PBEsol+DMFT gives RuCo<sub>4</sub> (I4/m, No. 87) an electronic heat capacity coefficient γ of 43.795 mJ/(mol K²).
r²SCAN gives Sc<sub>5</sub>Ga<sub>2</sub> (Ibam, No. 72) an energy above hull of 66 meV/atom, a cohesive energy of 4.09 eV/atom, a states at Fermi level of 0.94 per eV per atom, an unenhanced Sommerfeld coefficient of 15.54 mJ/(mol K²) and a density of 4.03 g/cm³.
r²SCAN predicts that Cs<sub>2</sub>RbHgF<sub>6</sub> (Fm-3m, No. 225) has an energy above hull of 14 meV/atom, a cohesive energy of 3.11 eV/atom, a states at Fermi level of 0.63 per eV per atom, an unenhanced Sommerfeld coefficient of 14.8 mJ/(mol K²), a density of 5.06 g/cm³ and a formation energy with spin-orbit coupling of -2.331 eV/atom.
PBEsol+DMFT predicts that NiCo<sub>4</sub> (I4/mmm, No. 139) has an electronic heat capacity coefficient γ of 65.45 mJ/(mol K²).
r²SCAN gives SbO(PO<sub>4</sub>) (C2/c, No. 15) a vibrational entropy (50 K) of 5.6 J/(mol K), a vibrational entropy (100 K) of 23.8 J/(mol K), a vibrational entropy (200 K) of 67.2 J/(mol K), a vibrational entropy (298 K) of 106.4 J/(mol K), a vibrational entropy (600 K) of 199.5 J/(mol K) and a vibrational entropy (1000 K) of 280.7 J/(mol K).
r²SCAN predicts that Au<sub>2</sub>Al alloyed with Pd at 2 of 16 Au positions has a volume change on forming from the elements of -3.65 %, a heat of formation of -0.395 eV/atom and an energy above competing phases of 0.0051 eV/atom.
r²SCAN gives Li2CuRhO4 (P2/m) an energy above hull of 22 meV/atom, a cohesive energy of 4.34 eV/atom, a states at Fermi level of 0.39 per eV per atom, an unenhanced Sommerfeld coefficient of 7.44 mJ/(mol K²) and a density of 5.45 g/cm³.
r²SCAN predicts that HfTi2NiPd3As4 (Pm) has an energy above hull of 41 meV/atom, a cohesive energy of 4.77 eV/atom, a states at Fermi level of 0.21 per eV per atom, an unenhanced Sommerfeld coefficient of 5.4 mJ/(mol K²), a density of 8.64 g/cm³ and a formation energy with spin-orbit coupling of -0.754 eV/atom.